{"compound": "greenockite (cadmium sulfide)", "method": "PBEsol", "reciprocal of the direction-averaged inverse hole effective mass [m_e]": 0.306, "measured": "hole mass 0.8 m_e (wurtzite)"}
{"compound": "AlInN2", "space_group": "#8", "method": "PBE", "reciprocal of the direction-averaged inverse hole effective mass [m_e]": 0.370}
{"compound": "half-Heusler ScNiSb", "space_group": "#216", "system": "at 2.5 GPa", "method": "LDA (VWN)", "remark": "doubtful: the gap is so narrow that the bands may be inverted", "reciprocal of the direction-averaged inverse hole effective mass [m_e]": 0.362}
{"compound": "α-rhombohedral boron", "method": "LDA", "reciprocal of the direction-averaged inverse hole effective mass [m_e]": 0.288, "measured": "B (β-rhombohedral, R-3m): hole mass 1.8 m_e"}
{"compound": "ZnAlInSe4", "space_group": "#82", "method": "mBJ", "remark": "doubtful", "reciprocal of the direction-averaged inverse hole effective mass [m_e]": 0.458}
{"compound": "Li2O (lithium oxide)", "space_group": "#225", "system": "+2% biaxial strain in the (001) plane", "method": "PBE", "reciprocal of the direction-averaged inverse hole effective mass [m_e]": 1.323, "energy relative to the unstrained structure [meV per atom]": 4.295, "mean in-plane stress σ∥ (positive = tensile) [GPa]": 3.929}
{"compound": "NaNbS2", "space_group": "P63/mmc", "system": "-1.5% uniaxial strain along [0001]", "method": "r²SCAN", "reciprocal of the direction-averaged inverse hole effective mass [m_e]": 0.596}
{"compound": "ScInN2", "space_group": "#166", "method": "r²SCAN", "reciprocal of the direction-averaged inverse hole effective mass [m_e]": 0.424}
{"compound": "Rb3Ge3Br2ClI6", "space_group": "#8", "system": "+1.5% biaxial strain in the (001) plane", "method": "PBE", "reciprocal of the direction-averaged inverse hole effective mass [m_e]": 0.045}
{"compound": "zinc-blende CdTe", "space_group": "F-43m", "system": "-1.5% biaxial strain in the (110) plane, other dimensions held", "method": "AM05+SOC", "reciprocal of the direction-averaged inverse hole effective mass [m_e]": 0.107, "energy relative to the unstrained structure [meV per atom]": 4.604, "mean in-plane stress σ∥ (positive = tensile) [GPa]": -1.409, "measured": "unstrained CdTe (F-43m): hole mass 0.63 m_e"}
{"compound": "MgHg2Te3", "space_group": "#156", "method": "r²SCAN", "reciprocal of the direction-averaged inverse hole effective mass [m_e]": 0.094}
{"compound": "HfSnO4", "space_group": "#51", "method": "PBEsol", "reciprocal of the direction-averaged inverse hole effective mass [m_e]": 4.114}
{"compound": "KLiTe", "space_group": "#129", "method": "r²SCAN+D3(BJ)", "remark": "doubtful", "reciprocal of the direction-averaged inverse hole effective mass [m_e]": 0.693}
{"compound": "CuPt-ordered GaAlAs2", "method": "r²SCAN", "reciprocal of the direction-averaged inverse hole effective mass [m_e]": 0.180}
{"compound": "SnGeTe2", "system": "2D slab, +4% biaxial strain in its plane", "method": "GLLB-SC", "reciprocal of the direction-averaged inverse hole effective mass [m_e]": 0.220}
{"compound": "InGaO3", "space_group": "#148", "system": "-1.6% uniaxial strain along [1-100]", "method": "PBE", "remark": "doubtful", "reciprocal of the direction-averaged inverse hole effective mass [m_e]": 1.551, "σ_uniaxial (tensile > 0) [GPa]": -3.378}
{"compound": "Ge5Si", "space_group": "Imm2", "method": "GFN1-xTB (tight binding)", "remark": "doubtful: the gap is so narrow that the bands may be inverted", "reciprocal of the direction-averaged inverse hole effective mass [m_e]": 0.061}
{"compound": "Ga2AlN3", "space_group": "#156", "method": "PBEsol", "reciprocal of the direction-averaged inverse hole effective mass [m_e]": 0.458}
{"compound": "Zn2STe", "space_group": "R3m", "system": "-1% uniaxial strain along [0001]", "method": "GLLB-SC", "reciprocal of the direction-averaged inverse hole effective mass [m_e]": 0.255}
{"compound": "CsNaS", "space_group": "P4/nmm", "method": "PBEsol", "reciprocal of the direction-averaged inverse hole effective mass [m_e]": 1.235}
{"compound": "ZrHfO4", "space_group": "#88", "system": "on the lattice of ZrGeO4", "method": "PBEsol", "reciprocal of the direction-averaged inverse hole effective mass [m_e]": 1.111}
{"compound": "Ca2ZnN2", "space_group": "#139", "method": "LDA", "reciprocal of the direction-averaged inverse hole effective mass [m_e]": 0.766}
{"compound": "Al3AsSb2", "space_group": "P3m1", "system": "+3% uniaxial strain along [0001], other dimensions held", "method": "PBEsol", "remark": "doubtful: the gap is so narrow that the bands may be inverted", "reciprocal of the direction-averaged inverse hole effective mass [m_e]": 0.153}
{"compound": "PbCdSe2", "space_group": "#166", "method": "PBEsol", "remark": "doubtful: the gap is so narrow that the bands may be inverted", "reciprocal of the direction-averaged inverse hole effective mass [m_e]": 0.404}
{"compound": "ScH2F", "space_group": "P4/mmm", "method": "PBEsol", "reciprocal of the direction-averaged inverse hole effective mass [m_e]": 0.630, "isotropic shear modulus μ (Hill approximation) [GPa]": 26.62, "polycrystalline Young's modulus (Hill) [GPa]": 69.22, "single-crystal elastic constant C11 [GPa]": 119.0, "single-crystal elastic constant C12 [GPa]": 4.01}
{"compound": "cubic perovskite CsHgF3", "system": "at 5 GPa", "method": "mBJ", "remark": "doubtful", "reciprocal of the direction-averaged inverse hole effective mass [m_e]": 0.862}
{"compound": "BaCaF4", "space_group": "#123", "system": "+2% biaxial strain in the (001) plane", "method": "PBE", "remark": "doubtful", "reciprocal of the direction-averaged inverse hole effective mass [m_e]": 2.651}
{"compound": "antifluorite potassium telluride", "system": "+2% biaxial strain in the (001) plane", "method": "PBE+D3", "remark": "doubtful", "reciprocal of the direction-averaged inverse hole effective mass [m_e]": 2.404}
{"compound": "zinc-blende GaP", "space_group": "F-43m", "system": "at 8 GPa", "method": "MS2", "reciprocal of the direction-averaged inverse hole effective mass [m_e]": 0.248, "measured": "GaP (F-43m) at ambient pressure: hole mass 0.67 m_e (300 K)"}
{"compound": "ScInO3", "space_group": "#161", "method": "PBE", "reciprocal of the direction-averaged inverse hole effective mass [m_e]": 1.821, "isotropic shear modulus μ (Hill approximation) [GPa]": 68.12, "polycrystalline Young's modulus (Hill) [GPa]": 179.2, "single-crystal elastic constant C11 [GPa]": 274.7, "single-crystal elastic constant C12 [GPa]": 138.2, "single-crystal elastic constant C13 [GPa]": 106.1}
{"compound": "GaAlAsSb", "space_group": "#156", "method": "MS2", "reciprocal of the direction-averaged inverse hole effective mass [m_e]": 0.174}
{"compound": "GaB3P4", "space_group": "P-43m", "method": "PBE", "reciprocal of the direction-averaged inverse hole effective mass [m_e]": 0.249, "isotropic shear modulus μ (Hill approximation) [GPa]": 106.5, "polycrystalline Young's modulus (Hill) [GPa]": 251.6, "highest zone-center phonon frequency of the computed cell [cm-1]": 692.9, "BP–GaP mixing energy (F-43m endmembers as reference) [meV per atom]": 237.4, "Poisson's ratio from the Hill-averaged bulk and shear moduli": 0.181}